First-principles data

Within r²SCAN with independent particles and HSE06's gap, Na2CdS2 (P3m1) (gap: HSE06, wavelength: 589, thickness: 500) is found to have a spread of the absorption onset energy E_onset between polarisations of 0.13 eV, an α at λ = 589 nm of 0.89 per μm, a maximum theoretical power conversion efficiency (PCE) of a solar absorber layer 500 nm thick of 19.6 % and an independent-particle electronic dielectric constant of 4.60.

CuIn₂Se₃Cl (Cm) was studied in r²SCAN with independent particles and HSE06's gap, where its spread of the absorption onset energy E_onset between polarisations equals 0.45 eV, its independent-particle electronic dielectric constant equals 6.36, its maximum theoretical power conversion efficiency (PCE) of a solar absorber layer 500 nm thick equals 30.9 % and its α at λ = 589 nm equals 4.10 per μm.

InAsSe (Pnma) (gap: HSE06, wavelength: 589, thickness: 500) was studied in r²SCAN with independent particles and HSE06's gap, where its spread of the absorption onset energy E_onset between polarisations equals 0.48 eV, its α at λ = 589 nm equals 5.72 per μm, its maximum theoretical power conversion efficiency (PCE) of a solar absorber layer 500 nm thick equals 30.1 % and its independent-particle electronic dielectric constant equals 8.74.

Within r²SCAN+D4 with independent particles and HSE06's gap, Ga₄Ge₃SiSe₄ (P3̄m1) is found to have a spread of the absorption onset energy E_onset between polarisations of 1.19 eV, a maximum theoretical power conversion efficiency (PCE) of a solar absorber layer 500 nm thick of 26.5 %, an independent-particle electronic dielectric constant of 8.63 and an α at λ = 589 nm of 2.26 per μm.